{"compound": "MgInBi2", "space_group": "P4/mmm", "method": "r²SCAN+rVV10", "partial DOS of In 5s states at EF per eV and In atom": 0.12, "partial DOS of In 5p states at EF per eV and In atom": 0.34, "partial DOS of Bi 6s states at EF per eV and Bi atom": 0.029, "partial DOS of Bi 6p states at EF per eV and Bi atom": 0.53}
{"compound": "P63/mmc BN(0001) on F-43m ZrCoBi(110)", "method": "r²SCAN+rVV10 with HSE06 band edges", "valence band offset ΔEv (positive if lower in the substrate) [eV]": -2.85, "conduction band offset ΔEc (positive if lower in the substrate) [eV]": 1.38}
{"compound": "YFe₄Ga", "space_group": "F-43m, No. 216", "method": "r2SCAN meta-GGA", "volume per atom [A^3/atom]": 15}
{"compound": "Zn₂Sn₃O₈", "space_group": "C2/m, No. 12", "method": "r²SCAN, quasi-harmonic to first order", "r²SCAN orientation-averaged coefficient of linear thermal expansion at 300 K [ppm/°C]": 5.5, "linear thermal expansivity α averaged from 300 K to 1000 K using the r2SCAN meta-GGA [ppm/°C]": 6.9, "Grüneisen γ (300 K, r²SCAN)": 0.80, "thermal pressure coefficient αK_T at 300 K calculated with r²SCAN [MPa/K]": 2.05}
{"compound": "Hf₃AgAu₂Zn₆", "space_group": "Immm, No. 71", "method": "WC", "remark": "doubtful: it includes the strain energy of another functional's geometry", "excess enthalpy over a mechanical mixture of Fm-3m HfAgZn₂ and Fm-3m HfAuZn₂ [meV/atom]": -1.065}
{"compound": "NaMn₃I₈", "space_group": "R-3m, No. 166", "method": "r²SCAN+rVV10", "net magnetization [Bohr magnetons per atom]": 1.2}
{"compound": "YAlO₂S", "space_group": "P4mm, No. 99", "system": "-1.2% biaxial strain in the (001) plane", "method": "r2SCAN meta-GGA", "volume per atom [A^3/atom]": 14}
{"compound": "Ca₂Rh₄Sn₃Ge", "space_group": "P-4m2, No. 115", "method": "r2SCAN meta-GGA", "average net Bader charge per Ca atom [e]": 1.45, "average net Bader charge per Rh atom [e]": -0.95, "average net Bader charge per Sn atom [e]": 0.29, "average net Bader charge per Ge atom [e]": 0.01}
{"compound": "YZn₄Ga₂", "space_group": "Cmmm, No. 65", "method": "r2SCAN meta-GGA", "principal EFG component Vzz at the Y site [×10²¹ V/m²]": 3.99, "electric field gradient asymmetry η at the yttrium nucleus": 0.15, "principal EFG component Vzz at the Ga site [×10²¹ V/m²]": 2.36, "electric field gradient asymmetry η at the gallium nucleus": 0.28, "absolute value of eQV_zz/h at the gallium nucleus [MHz]": 9.75, "highest ν_NQR(Ga) [MHz]": 4.94}
{"compound": "Sn2Ge3", "space_group": "R3m", "method": "r2SCAN meta-GGA", "enthalpy of formation [eV per atom]": 0.0}
{"compound": "Er₂OS₂", "space_group": "P2₁/c, No. 14", "method": "r2SCAN meta-GGA", "Er RMS displacement per axis at 0 K [Å]": 0.032, "O RMS displacement per axis at 0 K [Å]": 0.052, "S RMS displacement per axis at 0 K [Å]": 0.050}
{"compound": "Cs2NaDyCl6", "space_group": "Fm-3m", "method": "r²SCAN+rVV10", "remark": "4f levels left out", "E_hull [meV/atom]": 0.0, "calculated density [g/cc]": 3.67}
{"compound": "Nb₂Sn₄S₆Se₅Cl", "space_group": "Cm, No. 8", "system": "close pair", "method": "MS-B86bl", "remark": "doubtful: the average over energy may be far from the value at the Fermi level itself, and can even change the other way", "electronic density of states near the Fermi level (within about 0.4 eV) [states/eV per atom]": 0.167}
{"compound": "Ba₃LaTe₄", "space_group": "Cmmm, No. 65", "system": "substitutional Ca impurity at the Ba site (site 1 of 2), 1 in 12", "method": "vdW-DF-cx", "electronic density of states near the Fermi level (within about 0.4 eV) [states/eV per atom]": 0.467}
{"compound": "InGaZnO4", "space_group": "P2/m", "system": "Li on Zn's site next to Li on Zn's site, an ordered alloy", "method": "r2SCAN meta-GGA", "binding energy Eb for Li_Zn⁻ + Li_Zn⁰ → (Li_Zn-Li_Zn)⁻ (isolated defects minus complex) [eV]": -0.12, "binding energy Eb for Li_Zn⁻ + Li_Zn⁻ → (Li_Zn-Li_Zn)²⁻ (isolated defects minus complex) [eV]": -0.39}
{"compound": "CoRh₆Ir", "space_group": "P4/mmm, No. 123", "method": "r2SCAN meta-GGA", "shear elastic modulus [GPa]": 159, "Young's modulus [GPa]": 399, "Poisson's ratio": 0.26, "calculated density [g/cc]": 13.3, "inverse volume compressibility [GPa]": 275, "universal anisotropy index A^U": 0.37}
{"compound": "MgCd₃Hg₂Te₆", "space_group": "C2, No. 5", "method": "HSE06 hybrid DFT", "enthalpy of formation [eV per atom]": -0.6}
{"compound": "RhCu", "space_group": "Pmmn", "method": "r2SCAN meta-GGA", "small-sphere absorption in water over the 400–700 nm range [μm²/μm³]": 12, "small-sphere absorption in water over the 700–1350 nm range [μm²/μm³]": 2.7}
{"compound": "RuSiON₅H₁₂F₇", "space_group": "Pc, No. 7", "method": "r²SCAN+rVV10", "E_hull [meV/atom]": 44, "cohesive energy [eV per atom]": 4.04, "calculated density [g/cc]": 2.54}
{"compound": "Sn₃SbAs₂", "space_group": "Fmm2, No. 42", "method": "r²SCAN+rVV10", "absolute value of eQV_zz/h at the arsenic nucleus [MHz]": 36.4, "highest ν_NQR(As) [MHz]": 18.7}
{"compound": "InCrO3", "space_group": "Pnma", "system": "(001) surface, 7.7 Å film", "method": "LDA+U", "remark": "not the ground state; doubtful: it includes the strain energy of another functional's geometry", "specific surface energy [J/m²]": 2.0}
{"compound": "KAuSn₃", "space_group": "I4mm, No. 107", "method": "r2SCAN meta-GGA", "ε′(633 nm)": 2.9, "ε″(633 nm)": 12}
{"compound": "Pb₂FePuO₈", "space_group": "Cmmm, No. 65", "method": "r2SCAN meta-GGA", "absolute local spin moment on Fe including SOC [Bohr magnetons]": 3.90, "absolute local spin moment on Pu including SOC [Bohr magnetons]": 2.51}
{"compound": "LiGdPo₂", "space_group": "R-3m, No. 166", "method": "r²SCAN+rVV10", "electric field gradient asymmetry η at the polonium nucleus": 0.09}
{"compound": "Cu₂InAlTe₂Se₂", "space_group": "C2, No. 5", "method": "r²SCAN+rVV10", "B0 [GPa]": 61}
{"compound": "Ba₂ZnAmO₆", "space_group": "Fm-3m, No. 225", "method": "r2SCAN meta-GGA", "enthalpy of formation [eV per atom]": -2.5}
{"compound": "Sr5Sn2P6", "space_group": "Pbam", "method": "r²SCAN and r²SCAN+rVV10", "highest LO frequency of the IR-active modes [cm^-1]": 336}
{"compound": "Ca₂YLuCo₄Ge₄", "space_group": "C2/m, No. 12", "method": "r2SCAN meta-GGA", "enthalpy of formation [eV per atom]": -0.4}
{"compound": "BaPdAgSn₂", "space_group": "P4/nmm, No. 129", "method": "r2SCAN meta-GGA", "imaginary part of the interband dielectric function at 3 eV": 5.2, "imaginary part of the interband dielectric function at 5 eV": 6.3}
{"compound": "2H-molybdenum disulfide", "system": "substitutional Pd impurity at the Mo site", "method": "HSE06 hybrid DFT", "ZPL position for electron capture by a center of charge 0 [eV]": 0.84, "reorganization energy for electron capture by the q = 0 defect [eV]": 0.13, "avg. phonon energy (e⁻ capture at q = 0) [meV]": 26, "HR factor S, lower limit (e⁻ capture, charge state 0)": 5.2, "classical nonradiative multiphonon (NMP) barrier for electron capture in charge state 0 [eV]": 0.91, "emission maximum assuming radiative electron capture by a center of charge 0 [eV]": 0.70}
{"compound": "GeIn₄STe₆", "space_group": "P-3m1, No. 164", "system": "-3% biaxial strain in the (0001) plane", "method": "DFT-LDA", "electronic density of states near the Fermi level (within about 0.4 eV) [states/eV per atom]": 0.358}
{"compound": "Ba₂CuGa₂", "space_group": "C2/m, No. 12", "method": "r2SCAN meta-GGA", "unscreened plasma frequency [eV]": 2.44, "√⟨v_F²⟩ [×10⁵ m/s]": 3.26, "ρλ [×10⁻¹⁶ Ω m²]": 30.1, "plasma frequency along the direction where it is lowest [eV]": 2.21, "highest plasma frequency ωp in any direction [eV]": 2.79, "ρ0λ along the best axis [×10⁻¹⁶ Ω m²]": 25.7}